Simulation summary

PET-OMat-S (machine-learned potential) gives B₃Co₆Ge₂Hf₃Si (space group Fmm2) a unit cell volume (60 atoms) of 723.4 Å³. DFT-PBEsol gives In2GaAlSe6 (space group R3) a unit-cell volume (hexagonal axes) of 693.6 Å³ and a number of atoms in the cell of 30. DFT-r2SCAN gives Ni₄RhTi (space group F4̄3m) a unit cell volume (24 atoms) of 282.3 Å³. DFT-r2SCAN gives Pd₆SnTa (space group P4/mmm) a cell volume V (Z = 1) of 125.1 Å³. rev-vdW-DF2 gives Hf₃S (space group R3̄c) a conventional cell volume (hexagonal axes, Z = 6) of 494.0 Å³. DFT-PBEsol gives Bi₃In₃S₇Se (space group Cm) a volume of the unit cell (Z = 2) of 749.7 Å³. r2SCAN+rVV10 predicts that ZrMnCoSn (space group F-43m) has a cell volume V (Z = 4) of 239.8 Å³ and a volume per atom of 14.99 Å³. DFT (LDA) predicts that KICl2 (space group R-3m) has a unit cell volume (hexagonal axes, Z = 3) of 340.5 Å³ and a volume per atom of 28.38 Å³. revTPSS predicts that Ba₂Cl₂Cu₃O₄ (space group I4/mmm) has a cell volume of 430.3 Å³ and a number of atoms in the cell of 22. DFT-r2SCAN predicts that ErH₃ (space group Fm3̄m) has a unit-cell volume (16 atoms) of 129.9 Å³. DFT-r2SCAN gives SrCrMn2F8 (space group Cmmm) (remark: not the ground state) a volume of the unit cell of 350.6 Å³ and a number of atoms in the cell of 24. r2SCAN+rVV10 gives Bi₂ClEuO₄ (space group P4/mmm) a volume of the unit cell of 134.2 Å³ and a number of formula units Z of 1. DFT-r2SCAN predicts that GaPt₂Sc₄Zn (space group R3̄m) has a volume of the unit cell (hexagonal axes) of 433.9 Å³ and a number of atoms in the cell of 24. HSEsol predicts that YAgSnTe3 (space group Imm2) has a unit-cell volume (12 atoms) of 351.1 Å³. DFT-r2SCAN gives TiTa2W8 (space group C2/m) a unit cell volume of 356.0 Å³ and a number of formula units Z of 2. DFT-r2SCAN predicts that HfPtSi (space group Pnma) has a volume of the unit cell (Z = 4) of 192.0 Å³ and a volume per atom of 16.00 Å³.